First-principles data

cubic Pu4BiAs3 (Pm-3m)
functional: PET-OMat-S (machine-learned potential)
unit cell volume (Z = 1): 217.2 Å³
volume per atom: 27.15 Å³

rhombohedral germanium telluride
functional: SCAN
unit cell volume (hexagonal axes): 159.4 Å³
number of atoms in the cell: 6

orthorhombic MgHgS2 (Pmc2_1)
functional: SevenNet-0+D3(BJ) (machine-learned potential)
unit cell volume: 193.3 Å³
number of formula units Z: 2

cubic ZrCd3 (Pm-3m)
functional: DFT (r2SCAN)
unit cell volume: 84.40 Å³
number of atoms in the cell: 4

Ga2SeS (P-6m2)
functional: PET-OMat-S+D3(BJ) (machine-learned potential)
unit cell volume: 184.3 Å³
number of formula units Z: 2

TaNbN2 (Pmma)
functional: DFT-PBEsol
unit cell volume: 83.54 Å³
number of atoms in the cell: 8
volume per atom: 10.44 Å³

MnRu3P2 (Pmn21)
functional: DFT (LDA)
unit cell volume (Z = 2): 144.5 Å³
volume per atom: 12.04 Å³

KCl3 (R-3m)
functional: r2SCANh
unit cell volume (hexagonal axes): 464.8 Å³
number of atoms in the cell: 12

BaNi2N2 (I4/mcm)
functional: DFT (r2SCAN)
unit cell volume (20 atoms): 327.2 Å³
volume per atom: 16.36 Å³

tetragonal Hf2CN (P4/nmm)
functional: PET-OMat-S (machine-learned potential)
unit cell volume: 96.94 Å³
number of formula units Z: 2

CuCoF6 (P312)
functional: hybrid DFT (HSE06)
unit cell volume (8 atoms): 87.92 Å³
volume per atom: 10.99 Å³

Zr2TaNb6Pb (P4/nmm)
functional: DFT (r2SCAN)
unit cell volume (Z = 2): 398.0 Å³
volume per atom: 19.90 Å³